DFT results

We ran DFT-HSE06 on Ca1 F1 Sb1 Zn1 (space group No. 129) and found that its calculated energy band gap is 1.03 eV.
When H8 Lu1 Ti3 (space group No. 221) is calculated with DFT-r2SCAN, the magnetization M is 0.00 μB per atom.